Computed values

Tl₃CrSb₂Se₆ (C2/m); r2SCAN+rVV10; magnitude of the Cr spin magnetic moment with spin-orbit coupling: 2.92 Bohr magnetons; net spin magnetic moment including spin–orbit interaction: 2.99 μB per formula unit
Hf-W-Mn compound HfWMn (Imma); r²SCAN; magnitude of the Mn spin magnetic moment with spin-orbit coupling: 2.25 Bohr magnetons
Tl2EuCl8 (P2/c); r2SCAN+rVV10; magnitude of the Eu spin magnetic moment with spin-orbit coupling: 6.59 Bohr magnetons
CuInCr₄Te₈ (copper indium chromium telluride) (F4̄3m); r2SCAN+rVV10; magnitude of the Cr spin magnetic moment with spin-orbit coupling: 3.16 Bohr magnetons; net spin magnetic moment including spin–orbit interaction: 12.06 μB per formula unit
PuRh₃B₂ (plutonium rhodium boride) (P6/mmm); r²SCAN; magnitude of the Pu spin magnetic moment with spin-orbit coupling: 4.74 Bohr magnetons
KPuO₃ (potassium plutonium oxide) (Pm3̄m); r2SCAN+U; magnitude of the Pu spin magnetic moment with spin-orbit coupling: 2.58 Bohr magnetons
Ba₂NpZrO₆ (barium neptunium zirconium oxide) (C2/m); r²SCAN; magnitude of the Np spin magnetic moment with spin-orbit coupling: 2.44 Bohr magnetons
SrCuNpO₅ (strontium copper neptunium oxide) (P1̄); r²SCAN; magnitude of the Cu spin magnetic moment with spin-orbit coupling: 0.58 Bohr magnetons
Cu₂U₃O₈(CO₃)₂(OH)₂·4H₂O (P1̄); r2SCAN+rVV10; magnitude of the Cu spin magnetic moment with spin-orbit coupling: 0.72 Bohr magnetons; net spin magnetic moment including spin–orbit interaction: 2.00 μB per formula unit
Ni5RhPt6 (Immm); r²SCAN; magnitude of the Ni spin magnetic moment with spin-orbit coupling: 0.93 Bohr magnetons; magnitude of the Rh spin magnetic moment with spin-orbit coupling: 0.78 Bohr magnetons; magnitude of the Pt spin magnetic moment with spin-orbit coupling: 0.37 Bohr magnetons; net spin magnetic moment including spin–orbit interaction: 7.17 μB per formula unit
V-Ni-Pt compound VNi₂Pt (I4̄m2); r²SCAN; magnitude of the V spin magnetic moment with spin-orbit coupling: 0.56 Bohr magnetons
YTiSb (yttrium titanium antimonide) (P4/nmm); r²SCAN; magnitude of the Ti spin magnetic moment with spin-orbit coupling: 0.91 Bohr magnetons
Sc-Hf-Mn compound ScHfMn₄ (F4̄3m); r²SCAN; magnitude of the Mn spin magnetic moment with spin-orbit coupling: 3.07 Bohr magnetons
Bi₂CoO₆ (bismuth cobalt oxide) (P4₂/mnm); r2SCAN+U; magnitude of the Co spin magnetic moment with spin-orbit coupling: 2.60 Bohr magnetons
Fe-Ir compound FeIr₃ (P6₃/mmc); r²SCAN; magnitude of the Fe spin magnetic moment with spin-orbit coupling: 3.15 Bohr magnetons
La6IrO12 (R-3); r²SCAN; magnitude of the Ir spin magnetic moment with spin-orbit coupling: 1.15 Bohr magnetons
YbCuAs₂ (ytterbium copper arsenide) (P4/nmm); r²SCAN; magnitude of the Yb spin magnetic moment with spin-orbit coupling: 0.13 Bohr magnetons
Ba3YPtRuO9 (C2/m); r²SCAN; magnitude of the Ru spin magnetic moment with spin-orbit coupling: 1.47 Bohr magnetons
MnPt2Cu6 (C2/m); r²SCAN; magnitude of the Mn spin magnetic moment with spin-orbit coupling: 3.87 Bohr magnetons
Tl₂LaPuSe₄ (thallium lanthanum plutonium selenide) (P2/m); r2SCAN+rVV10; magnitude of the Pu spin magnetic moment with spin-orbit coupling: 4.67 Bohr magnetons
NaCrHfO₄ (sodium chromium hafnium oxide) (Imma); r2SCAN+U; magnitude of the Cr spin magnetic moment with spin-orbit coupling: 2.49 Bohr magnetons
Mn-Au compound MnAu₂ (Cmcm); r²SCAN; magnitude of the Mn spin magnetic moment with spin-orbit coupling: 4.24 Bohr magnetons
BaReF₈ (barium rhenium fluoride) (P4/nmm); r²SCAN; magnitude of the Re spin magnetic moment with spin-orbit coupling: 0.48 Bohr magnetons
CaCrO₂I (C2/m); r2SCAN+U; magnitude of the Cr spin magnetic moment with spin-orbit coupling: 2.31 Bohr magnetons
LiMnOsO6 (C2); r²SCAN; magnitude of the Mn spin magnetic moment with spin-orbit coupling: 2.42 Bohr magnetons; magnitude of the Os spin magnetic moment with spin-orbit coupling: 0.37 Bohr magnetons
Hf-Ti-Al compound HfTi₂Al₂ (P4/mbm); r²SCAN; magnitude of the Ti spin magnetic moment with spin-orbit coupling: 0.85 Bohr magnetons
RbGdW₂O₈ (rubidium gadolinium tungsten oxide) (C2/c); r²SCAN; magnitude of the Gd spin magnetic moment with spin-orbit coupling: 6.84 Bohr magnetons
EuFe₄Cm₃O₁₂ (Pm); r2SCAN+U; magnitude of the Eu spin magnetic moment with spin-orbit coupling: 5.99 Bohr magnetons; magnitude of the Fe spin magnetic moment with spin-orbit coupling: 3.92 Bohr magnetons; size of the spin moment μ_S per curium atom with spin-orbit interaction included: 6.17 Bohr magnetons; net spin magnetic moment including spin–orbit interaction: 12.83 μB per formula unit
CaCoPtGe₂ (calcium cobalt platinum germanide) (I4̄m2); r²SCAN; magnitude of the Co spin magnetic moment with spin-orbit coupling: 1.42 Bohr magnetons
CsNpVCl₆ (cesium neptunium vanadium chloride) (P312); r2SCAN+U; magnitude of the Np spin magnetic moment with spin-orbit coupling: 3.58 Bohr magnetons; magnitude of the V spin magnetic moment with spin-orbit coupling: 2.52 Bohr magnetons; net spin magnetic moment including spin–orbit interaction: 6.87 μB per formula unit
V-Mn-Ir compound V₃MnIr₆ (P2₁/m); r²SCAN; magnitude of the Mn spin magnetic moment with spin-orbit coupling: 3.41 Bohr magnetons
Na4UMo4O16 (I41/a); r2SCAN+U; magnitude of the U spin magnetic moment with spin-orbit coupling: 1.59 Bohr magnetons; net spin magnetic moment including spin–orbit interaction: 1.87 μB per formula unit